DFT results

## Y₃Ag₂Au in P-3m1
r²SCAN results
bulk modulus K: 80 GPa

## La₄Y₄Sc in I4/mmm
r²SCAN results
bulk modulus K: 33 GPa

## MnTiSe₄ in P2/m
r²SCAN results
bulk modulus K: 24 GPa

## Zr₂InSn in P4/mmm
HSE06 results
bulk modulus K: 102 GPa

## Y3Ag2Zn4 in C2/m
r²SCAN results
bulk modulus K: 73 GPa

## Eu2MgSi2O7 in P-421m
r²SCAN results
bulk modulus K: 96 GPa

## TiNb₁₄Al in P4/mmm
r²SCAN results
bulk modulus K: 166 GPa

## Ba₂CaPb₂Sn₄ in C2/m
r2SCAN+rVV10 results
bulk modulus K: 38 GPa